PBEsol gives CdFeLa2O6 in R-3 (remark: doubtful) a volume of the conventional unit cell (hexagonal axes) of 377.7 Å³ and a number of atoms in the cell of 30. PBEsol gives InAl3BAs5 in R3m a volume of the conventional unit cell (hexagonal axes, Z = 3) of 660.8 Å³ and a volume per atom of 22.03 Å³.